At the HSE06 + SOC level, Sn3O4 (Pbam) shows a 900 K conductivity-to-relaxation-time ratio (undoped) of 0.00027 ×10¹⁸ per Ω m s.

At the DFT (PBEsol) level, Ta<sub>3</sub>Os (#123) shows a V/N of 17 Å³ per atom.

According to r2SCAN+rVV10, Cs<sub>2</sub>SnAs<sub>2</sub>Se<sub>9</sub> (#4) has a formation energy relative to the convex hull of 0.0 meV per atom, an atomisation energy per atom of 3.08 eV atom⁻¹, a mass density of 4.77 g/cm³ and a heat of formation with spin-orbit effects included of -0.543 eV atom⁻¹. Measurements on Cs2SnAs2Se9 (monoclinic) find a density of 4.761 g/cm³ (single crystal, X-ray density).

At the DFT (r2SCAN) level, Ag2Zn8Ga (C2/m) shows an unscreened Drude ħω_p of 8.59 eV, a minimum Drude plasma frequency over polarization directions of 7.22 eV, a lowest-energy plasmon of 11.39 eV, a −Re(ε)/Im(ε) at a wavelength of 633 nm of 1.7, a solar absorptance of an opaque sample of 15 % and a T<sub>vis</sub> of a 10 nm film of 17 %.

At the hybrid DFT (HSE06) level, Rb<sub>5</sub>CuSbAs (#160) shows a theoretical E<sub>g</sub>^dir of 1.352 eV.

At the DFT (r2SCAN) level, the (111) surface of AgPdF6 (P-1) (ending in 0.5 F (out of AgPdF2) over half a plane of F, half a plane of AgPdF2, half a plane of F, 2 F, AgPdF1.5 (out of AgPdF2) and 2 F, from the bulk band edges) shows a surface ionization potential (IP) of 9.0 eV.

According to PBE0, F on O's site next to a vacancy of Sn in rutile SnO2 (P42/mnm) (remark: F_O–v_Sn can rearrange into a lower defect; v_Sn can rearrange into a lower defect) has an association energy for F<sub>O</sub><sup>+1</sup> + Va<sub>Sn</sub><sup>-3</sup> -> (F<sub>O</sub>–Va<sub>Sn</sub>)<sup>-2</sup> (energy cost of separating the pair) of 2.49 eV.

According to DFT (r2SCAN), Fe<sub>6</sub>GeSi (#123) has an average QTAIM charge of Fe of 0.15 e, an average QTAIM charge of Ge of -0.49 e and an average QTAIM charge of Si of -0.40 e.

At the r2SCAN+D4 level, orthorhombic GdScO<sub>3</sub> shows a μ<sub>spin</sub>(Gd) of 6.85 μ_B.

At the r2SCAN+rVV10 level, WSe2 (P-6m2) shows a NN W–Se separation of 2.53 angstrom.

According to r2SCAN + SOC, mobile holes (h⁺) in CaIn<sub>2</sub>S<sub>4</sub> (#66) has a thermoelectric power (TEP) at 600 K with doping of 1e+18 per cubic centimetre of 682 μV/K, a thermoelectric power (TEP) at 600 K with doping of 1e+19 per cubic centimetre of 484 μV/K, a thermoelectric power (TEP) at 600 K with doping of 1e+20 per cubic centimetre of 290 μV/K and a thermoelectric power (TEP) at 600 K with doping of 1e+21 per cubic centimetre of 117 μV/K.

At the DFT (r2SCAN) level, Zr<sub>2</sub>Ru<sub>3</sub>Sb<sub>2</sub> (#160) (remark: signs depend on the cell's orientation) shows an electro-optical coefficient r33 of -1.62 pm/V, an electro-optical coefficient r51 of 0.51 pm/V, an electro-optical coefficient r22 of -0.40 pm/V and an electro-optical coefficient r13 of 0.23 pm/V.

According to r2SCAN+rVV10, Nd9Th (R-3m) has a formation energy of 0.0 eV atom⁻¹.

At the r2SCAN+rVV10 level, InGaBi<sub>2</sub> (#122) (remark: metallic, and in good metals electrons carry most of the heat) shows a B/G of 2.04, a longitudinal wave velocity of 3.08 km/s, a v<sub>t</sub> of 1.68 km/s, a v<sub>m</sub> of 1.87 km/s, a characteristic Debye temperature Θ of 171 K and a κ<sub>L</sub>,min of 0.34 W/(m·K).

At the DFT (r2SCAN) level, Rh<sub>3</sub>Zn<sub>2</sub>Ga (#164) shows an average Bader volume per Rh atom of 16.2 Å³, an average Bader volume per Zn atom of 10.3 Å³ and an average Bader volume per Ga atom of 10.8 Å³.

According to r2SCAN+U, TlBe<sub>2</sub>VF<sub>8</sub> (#148) has a saturation magnetic polarisation J<sub>s</sub> of 0.14 T.

According to DFT (r2SCAN), Ti3PtAl2C (Fd-3m) has an average Bader volume per Ti atom of 10.5 Å³, an average Bader volume per Pt atom of 32.2 Å³, an average Bader volume per Al atom of 9.9 Å³ and an average Bader volume per C atom of 14.4 Å³.

According to r2SCAN+rVV10, C<sub>9</sub>H<sub>14</sub>O<sub>5</sub> (#4) has a K<sub>0</sub> of 12 GPa.

At the r2SCAN with HSE06 band edges level, Zn vacancy in CaZnOS (P63mc) shows an ε(−1/−2) − E<sub>v</sub> of 1.71 eV and an E<sub>c</sub> − ε(−1/−2) of 2.33 eV.

At the r2SCAN + SOC level, Fe<sub>3</sub>Co<sub>2</sub> (#166) shows a Co orbital moment for magnetization along the c axis of 0.063 μ_B and an orbital moment per Co atom (M ∥ a) of 0.064 μ_B.

At the DFT (r2SCAN) level, La<sub>2</sub>Ir<sub>4</sub>AgGe<sub>3</sub> (#115) shows a K<sub>0</sub> of 155 GPa.

According to DFT (r2SCAN), the (114) surface of TiCo4Ga3 (I4/mmm) has a surface energy of 2.0 J m-2.

At the DFT (r2SCAN) level, ferroelectric RbH2PO4 (Fdd2) shows an EFG tensor eigenvalue V<sub>zz</sub> for Rb of -2.84 ×10²¹ V/m², a η<sub>Q</sub>(Rb) of 0.71, a magnitude of e²qQ/h at the Rb site of 9.16 MHz, a highest-frequency Rb NQR line of 4.95 MHz, an EFG tensor eigenvalue V<sub>zz</sub> for H of 1.90 ×10²¹ V/m² and a η<sub>Q</sub>(H) of 0.12.

According to HSE06 + SOC, AuAsTe (#29) has an intrinsic electrical conductivity in the a direction divided by the relaxation time at 600 K of 0.0077 ×10¹⁸ per Ω m s, an intrinsic electrical conductivity in the a direction divided by the relaxation time at 900 K of 0.15 ×10¹⁸ per Ω m s, an intrinsic σ/τ along b at 600 K of 0.0079 ×10¹⁸ per Ω m s, an intrinsic σ/τ along b at 900 K of 0.15 ×10¹⁸ per Ω m s, an intrinsic c-axis conductivity normalised by the relaxation time τ at 600 K of 0.0094 ×10¹⁸ per Ω m s and an intrinsic c-axis conductivity normalised by the relaxation time τ at 900 K of 0.18 ×10¹⁸ per Ω m s.